Task: estimate the optPBE-vdW result for CsMgAgSe2 (Cmme).
Answer: lowest zone-center optical phonon frequency (negative if imaginary) 28.15 cm⁻¹

Task: estimate the r²SCAN result for Zr10Ga3Bi3 (P-62m).
Answer: mass per unit volume 8.24 g/cc, decomposition energy ΔEd (compound minus competing phases) 46 meV atom⁻¹, cohesive energy Ec 5.04 eV per atom and N(EF) 0.52 per eV per atom

Q: What does r2SCAN+U give for LiBaFeF6 (P312)?
A: The formation energy per atom is -3.30 eV per atom.

Q: What does HSE06 give for CsLaTeS (R3m)?
A: The calculated minimum direct band gap is 2.78 eV, the calculated band gap with SOC is 2.02 eV and the calculated smallest same-k valence-to-conduction gap with SOC is 2.65 eV.

Task: estimate the r²SCAN result for Ti5Ru4Rh (P4/mmm).
Answer: ρλ product along the least favorable axis 24.6 ×10⁻¹⁶ Ω m²

Task: estimate the r2SCAN with HSE06 band edges result for B on Si's site in coesite (SiO2) (C2/c) (site 8f at 0.22 0.41 0.46) (remark: further charges may be stable).
Answer: PL FWHM (300 K, electron capture, initial charge 0) 0.94 eV

Q: What does r²SCAN give for Re2Al (I4/mmm)?
A: The number of 5d electrons per rhenium atom in filled states is 6.1, the barycentre of the filled part of the Re 5d band referenced to the Fermi energy is -3.17 eV, the number of 3p electrons per aluminum atom in filled states is 2.2 and the barycentre of the filled part of the Al 3p band referenced to the Fermi energy is -4.43 eV.

Task: estimate the r2SCAN+U result for Tl2SrV3F12 (C2/m).
Answer: mean atoms-in-molecules (AIM) charge on Tl 0.90 e, mean atoms-in-molecules (AIM) charge on Sr 1.75 e, mean atoms-in-molecules (AIM) charge on V 1.97 e and mean atoms-in-molecules (AIM) charge on F -0.79 e

Q: What does r²SCAN give for Y8RuAg2 (C2/m)?
A: The average volume per atom is 27.1 Å³ per atom.

Task: estimate the r2SCAN+rVV10 shifted to the HSE06 gap result for K2CaMgP2 (Ibam).
Answer: calculated excess of the optical onset over the energy gap 0.33 eV, optical absorption edge at 10 μm⁻¹ (direct transitions only) 3.06 eV, direct absorption coefficient at 589 nm 0.00 per μm and ideal solar cell efficiency for a 0.5 μm thick absorber with direct absorption only 8.4 %

Q: What does r²SCAN give for CaZnSi (P63/mmc)?
A: The Im ε_inter at ħω = 0.5 eV is 15, the Im ε_inter at ħω = 0.75 eV is 16, the Im ε_inter at ħω = 1 eV is 11, the Im ε_inter at ħω = 1.25 eV is 6.3, the Im ε_inter at ħω = 1.5 eV is 8.1 and the Im ε_inter at ħω = 2 eV is 24.

Q: What does DD-r2SCANH give for ordered Mg0.25Cd0.5Zn0.25Se (Pmm2)?
A: The calculated energy gap is 2.66 eV.

Q: What does PBE0 give for a complex of F incorporated on the O sublattice and N incorporated on the O sublattice (F_O–N_O) in monoclinic ZrO2 (P2_1/c)?
A: The E_bind for (F_O–N_O)³⁺ from F_O¹⁺ + N_O²⁺ (isolated defects minus complex) is -0.23 eV, the E_bind for (F_O–N_O)⁰ from F_O¹⁺ + N_O¹⁻ (isolated defects minus complex) is 0.31 eV and the E_bind for (F_O–N_O)¹⁻ from F_O⁰ + N_O¹⁻ (isolated defects minus complex) is 0.19 eV.

Q: What does r²SCAN give for MnPdAu2 (I-4m2)?
A: The main component Vzz of the EFG tensor at Mn is -1.17 ×10²¹ V/m², the EFG asymmetry parameter η at the Mn site is 0.00, the magnitude of the Mn quadrupole coupling constant is 9.31 MHz, the maximum manganese nuclear quadrupole resonance (NQR) frequency is 2.79 MHz, the main component Vzz of the EFG tensor at Pd is 2.83 ×10²¹ V/m² and the EFG asymmetry parameter η at the Pd site is 0.00.

Q: What does r²SCAN give for VGeO4 (I-4) (-1% uniaxial strain along [001]) (remark: without LO-TO splitting)?
A: The maximum zone-center phonon frequency (no LO-TO splitting) is 908 cm⁻¹.

Q: What does r²SCAN give for CaRh3GaGe (P-6m2) (remark: metallic, and in good metals electrons carry most of the heat)?
A: The bulk/shear modulus ratio is 1.96, the speed of longitudinal sound waves is 5.54 km s⁻¹, the transverse sound velocity is 3.05 km s⁻¹, the average acoustic velocity is 3.40 km s⁻¹, the Debye temperature θD is 393 K and the minimum lattice thermal conductivity is 0.98 W/(m K).